DFT results

* tetragonal SnZn3Pt4Ca2 (space group No. 115): TM near-Fermi-level density of states (DOS, window half-width ≈ 0.4 eV) 0.355 states/eV per atom